crystal  method  remark  result
Ni13In9 with Fe on 6 of 13 Ni sites and Al on 4 of 9 In sites  r2SCAN  it fails the test of stability  ΔV/V on formation from the elements -9.46 %; heat of formation -0.1575 eV/atom; signed distance to the convex hull of competing phases (negative if stable) 0.1658 eV/atom
CuGa2 with Fe on 1 of 7 Cu sites  r2SCAN  -  ΔV/V on formation from the elements -8.82 %; heat of formation -0.0771 eV/atom; signed distance to the convex hull of competing phases (negative if stable) 0.0077 eV/atom
Pd8Al21 with Zn substituted for 6 of the 16 Pd atoms and Ga for 21 of the 42 Al atoms  r2SCAN  it fails the test of stability  ΔV/V on formation from the elements -4.35 %; heat of formation -0.255 eV/atom; signed distance to the convex hull of competing phases (negative if stable) 0.094 eV/atom
Ag3Sn with Pd on 4 of 18 Ag sites and Sb on 1 of 6 Sn sites  r2SCAN  it fails the test of stability  ΔV/V on formation from the elements -7.01 %; heat of formation -0.135 eV/atom; signed distance to the convex hull of competing phases (negative if stable) 0.062 eV/atom
Co2Al5 with Fe substituted for 2 of the 8 Co atoms and Ga for 10 of the 20 Al atoms  r2SCAN  -  ΔV/V on formation from the elements -12.8 %; heat of formation -0.256 eV/atom; signed distance to the convex hull of competing phases (negative if stable) 0.040 eV/atom
solid Ni3In7  r2SCAN  -  ΔV/V on formation from the elements -10.19 %; heat of formation -176.1 kJ/mol; signed distance to the convex hull of competing phases (negative if stable) -14.8 kJ/mol; Young's modulus E 129.400 GPa; incompressibility 88.5 GPa; modulus of rigidity (G) 51.5 GPa
Sb-alloyed Pd2Al (Sb site fraction 1/8 on the Al sublattice)  r2SCAN  -  ΔV/V on formation from the elements -7.57 %; heat of formation -0.786 eV/atom; signed distance to the convex hull of competing phases (negative if stable) 0.0047 eV/atom
Cu3Sn with Fe on 6 of 30 Cu sites and Bi on 2 of 10 Sn sites  r2SCAN  it fails the test of stability  ΔV/V on formation from the elements -9.52 %; heat of formation 0.0597 eV/atom; signed distance to the convex hull of competing phases (negative if stable) 0.081 eV/atom
AgAl with Pd substituted for 2 of the 10 Ag atoms and Pb for 1 of the 10 Al atoms  r2SCAN  it fails the test of stability  ΔV/V on formation from the elements -0.543 %; heat of formation -0.0621 eV/atom; signed distance to the convex hull of competing phases (negative if stable) 0.16 eV/atom
Ag-alloyed FeAl6 (Ag site fraction 2/4 on the Fe sublattice)  r2SCAN  it fails the test of stability  ΔV/V on formation from the elements 0.24 %; heat of formation 0.0226 eV/atom; signed distance to the convex hull of competing phases (negative if stable) 0.0905 eV/atom
Zn-alloyed Ni2In3 (Zn site fraction 1/8 on the Ni sublattice)  r2SCAN  -  ΔV/V on formation from the elements -10.8 %; heat of formation -0.186 eV/atom; signed distance to the convex hull of competing phases (negative if stable) 0.020 eV/atom
Ag3Sn with Zn substituted for 9 of the 18 Ag atoms and In for 3 of the 6 Sn atoms  r2SCAN  it fails the test of stability  ΔV/V on formation from the elements -1.01 %; heat of formation 0.0345 eV/atom; signed distance to the convex hull of competing phases (negative if stable) 0.069 eV/atom
solid CoSn2  r2SCAN  -  ΔV/V on formation from the elements -17.82 %; heat of formation 7.44 kJ/mol; signed distance to the convex hull of competing phases (negative if stable) 9.78 kJ/mol; Young's modulus E 160.500 GPa; incompressibility 116.1 GPa; modulus of rigidity (G) 63.2 GPa
Ni3In with Ag substituted for 9 of the 18 Ni atoms and Pb for 2 of the 6 In atoms  r2SCAN  it fails the test of stability  ΔV/V on formation from the elements -8.73 %; heat of formation 0.1049 eV/atom; signed distance to the convex hull of competing phases (negative if stable) 0.1791 eV/atom
Co2Zn11  r2SCAN  -  ΔV/V on formation from the elements -4.39 %; heat of formation -87.8 kJ/mol; signed distance to the convex hull of competing phases (negative if stable) -32 kJ/mol; Young's modulus E 149 GPa; incompressibility 115 GPa; modulus of rigidity (G) 58 GPa
solid Pd2Sn  r2SCAN  -  ΔV/V on formation from the elements -12.2 %; heat of formation -167.4 kJ/mol; signed distance to the convex hull of competing phases (negative if stable) -7.5 kJ/mol
Ni3Sn4 with Fe substituted for 3 of the 9 Ni atoms and In for 5 of the 12 Sn atoms  r2SCAN  -  ΔV/V on formation from the elements -9.49 %; heat of formation -0.120 eV/atom; signed distance to the convex hull of competing phases (negative if stable) 0.047 eV/atom
Ni3In with Zn on 1 of 6 In sites  r2SCAN  -  ΔV/V on formation from the elements -11.1 %; heat of formation -0.0542 eV/atom; signed distance to the convex hull of competing phases (negative if stable) 0.060 eV/atom
Pd-alloyed Au5Zn8 (Pd site fraction 2/10 on the Au sublattice)  r2SCAN  -  ΔV/V on formation from the elements -1.11 %; heat of formation -0.2485 eV/atom; signed distance to the convex hull of competing phases (negative if stable) 0.0119 eV/atom
solid CuBi  r2SCAN  -  ΔV/V on formation from the elements -6.84 %; heat of formation 16.32 kJ/mol; signed distance to the convex hull of competing phases (negative if stable) 16.4 kJ/mol
Ag3Sn with Au substituted for 4 of the 18 Ag atoms and Pb for 1 of the 6 Sn atoms  r2SCAN  -  ΔV/V on formation from the elements -4.78 %; heat of formation -0.0295 eV/atom; signed distance to the convex hull of competing phases (negative if stable) 0.040 eV/atom
Cu9Ga4 with Pt on 7 of 36 Cu sites and Al on 3 of 16 Ga sites  r2SCAN  -  ΔV/V on formation from the elements -7.86 %; heat of formation -0.281 eV/atom; signed distance to the convex hull of competing phases (negative if stable) 0.029 eV/atom
solid PtIn2  r2SCAN  -  ΔV/V on formation from the elements -3.24 %; heat of formation -176.1 kJ/mol; signed distance to the convex hull of competing phases (negative if stable) -14.4 kJ/mol
AuSn2 with Zn on 2 of 8 Au sites and Al on 5 of 16 Sn sites  r2SCAN  it fails the test of stability  ΔV/V on formation from the elements 4.35 %; heat of formation -0.0942 eV/atom; signed distance to the convex hull of competing phases (negative if stable) 0.1374 eV/atom
Al-alloyed Cu9Ga4 (Al site fraction 2/16 on the Ga sublattice)  r2SCAN  -  ΔV/V on formation from the elements -9.21 %; heat of formation -0.132 eV/atom; signed distance to the convex hull of competing phases (negative if stable) 0.00032 eV/atom
solid Ni2Zn11  r2SCAN  -  ΔV/V on formation from the elements -4.71 %; heat of formation -209 kJ/mol; signed distance to the convex hull of competing phases (negative if stable) -112 kJ/mol; Young's modulus E 141 GPa; incompressibility 118 GPa; modulus of rigidity (G) 54 GPa
Ni-alloyed Cu3Sn (Ni site fraction 6/30 on the Cu sublattice)  r2SCAN  -  ΔV/V on formation from the elements -10.9 %; heat of formation -0.0371 eV/atom; signed distance to the convex hull of competing phases (negative if stable) 0.055 eV/atom
CuSn with Au on 3 of 10 Cu sites and Ga on 2 of 10 Sn sites  r2SCAN  -  ΔV/V on formation from the elements -2.78 %; heat of formation -0.0961 eV/atom; signed distance to the convex hull of competing phases (negative if stable) 0.030 eV/atom
solid AgIn  r2SCAN  -  ΔV/V on formation from the elements -4.88 %; heat of formation 9.76 kJ/mol; signed distance to the convex hull of competing phases (negative if stable) 19.4 kJ/mol
Cu3Sn with Bi on 3 of 10 Sn sites  r2SCAN  it fails the test of stability  ΔV/V on formation from the elements -9.59 %; heat of formation 0.0615 eV/atom; signed distance to the convex hull of competing phases (negative if stable) 0.080 eV/atom
Pt-alloyed Ni3In (Pt site fraction 7/18 on the Ni sublattice)  r2SCAN  -  ΔV/V on formation from the elements -10.3 %; heat of formation -0.243 eV/atom; signed distance to the convex hull of competing phases (negative if stable) 0.076 eV/atom
Cu-alloyed Ni2In3 (Cu site fraction 3/8 on the Ni sublattice)  r2SCAN  -  ΔV/V on formation from the elements -10.1 %; heat of formation -0.155 eV/atom; signed distance to the convex hull of competing phases (negative if stable) 0.0016 eV/atom